{"compound": "MnGaSe3", "space_group": "Cmc21", "method": "r²SCAN+rVV10", "mean Bader basin volume V_Bader of Mn [Å³]": 11.4, "mean Bader basin volume V_Bader of Ga [Å³]": 14.2, "mean Bader basin volume V_Bader of Se [Å³]": 29.5}
{"compound": "BaAuSn", "space_group": "Imm2", "method": "r2SCAN", "mean Bader basin volume V_Bader of Ba [Å³]": 27.0, "mean Bader basin volume V_Bader of Au [Å³]": 31.4, "mean Bader basin volume V_Bader of Sn [Å³]": 29.7}
{"compound": "Sc3PTe", "space_group": "P21/m", "method": "r2SCAN", "mean Bader basin volume V_Bader of Sc [Å³]": 14.1, "mean Bader basin volume V_Bader of P [Å³]": 29.5, "mean Bader basin volume V_Bader of Te [Å³]": 37.4}
{"compound": "Ca3ZnAl3Ge2", "space_group": "P-62m", "method": "r2SCAN", "mean Bader basin volume V_Bader of Ca [Å³]": 13.8, "mean Bader basin volume V_Bader of Zn [Å³]": 24.6, "mean Bader basin volume V_Bader of Al [Å³]": 18.0, "mean Bader basin volume V_Bader of Ge [Å³]": 33.6}